* In₃Al₂P₃Sb₂ (010) surface (No. 8), 4.2 Å slab: HSE mean nearest-neighbour distance 2.445 Å, film thickness t from the outermost nuclear positions 3.581 Å, closest atom–atom distance 2.290 Å
* Ca₂GaSnN (No. 11): r²SCAN average Ca Bader charge 1.44 e, average Ga Bader charge 0.13 e, average Sn Bader charge -1.18 e, average N Bader charge -1.83 e
* polydymite (Ni₃S₄): r²SCAN root-mean-square displacement of Ni along one axis at 0 K 0.040 Å, root-mean-square displacement of S along one axis at 0 K 0.046 Å
* VWMo (I4mm): r²SCAN principal EFG component V_zz at the Mo site -0.13 ×10²¹ V/m², quadrupole asymmetry parameter for molybdenum 0.00, Mo quadrupolar coupling constant C_Q (absolute value) 0.070 MHz, highest NQR transition frequency for Mo 0.021 MHz
* C15b MgCu₄Sn, -1.5% [001] uniaxial strain: r²SCAN density 7.762 g/cm³, mean nearest-neighbour distance 2.589 Å, min. Cu–1NN distance 2.450 Å, longest Cu–neighbour distance in the first coordination sphere 2.497 Å, strain averaged over the two transverse directions 0.469 %
* La2AgAu2 (P4/mbm): r²SCAN wavelength at the reflectance minimum 410 nm, reflectivity at the dip wavelength 32 %
* AgCuF6 (R-3), +2.4% biaxial strain in the (11-20) plane: HISS net spin moment 0.00 μ_B/atom
* KMoO₂F₃ (No. 74): r²SCAN hull distance 0.0 meV/atom, cohesive energy (E_coh) 4.78 eV per atom, density 3.33 g/cm³
* tetragonal HfH₂(101)/hexagonal LaSeF(101̄0) stack: r²SCAN+rVV10 with HSE06 band edges (remark: this method failed a lab check: a barrier's change between two metals on one substrate) Schottky barrier to the conduction band 0.322 eV, Schottky barrier to the valence band 2.13 eV
* ScPt₉Ga₂ (No. 123): r²SCAN principal EFG component V_zz at the Sc site -0.05 ×10²¹ V/m², quadrupole asymmetry parameter for scandium 0.00, Sc quadrupolar coupling constant C_Q (absolute value) 0.258 MHz, highest NQR transition frequency for Sc 0.055 MHz, principal EFG component V_zz at the Ga site -0.04 ×10²¹ V/m²
* RbMnVBr₆ (No. 149), neutral vanadium self-interstitial, 27-atom cell, chemical potentials of the pure elements: r²SCAN (remark: doubtful: the reference from which the result counts may be unsound) formation enthalpy -2.56 eV
* HgCN₂ (No. 14): r²SCAN and r²SCAN+rVV10 frequency of the highest polar LO mode 2204 cm^-1
* Sr₈GaSn₂ (No. 12): r²SCAN N_4d(E_F) of Sr in states/(eV·Sr atom) 0.37, N_4s(E_F) of Ga in states/(eV·Ga atom) 0.025, N_4p(E_F) of Ga in states/(eV·Ga atom) 0.24, N_5s(E_F) of Sn in states/(eV·Sn atom) 0.014, N_5p(E_F) of Sn in states/(eV·Sn atom) 0.098
* SrFePdAl5 (Imm2): r²SCAN principal EFG component V_zz at the Pd site -0.68 ×10²¹ V/m², quadrupole asymmetry parameter for palladium 0.08, Pd quadrupolar coupling constant C_Q (absolute value) 10.8 MHz, highest NQR transition frequency for Pd 3.25 MHz
* crystalline V₃ZrN₄/a-ZrO₂, with 7 interfacial O atoms per nm²: r²SCAN with HSE06 band edges (remark: a learned potential made the glass; doubtful) Schottky barrier to the valence band 2.815 eV
* Pd₃Au₂Sn (No. 65): r²SCAN imaginary part of the dielectric constant due to interband transitions at 3 eV 9.5, imaginary part of the dielectric constant due to interband transitions at 5 eV 6.2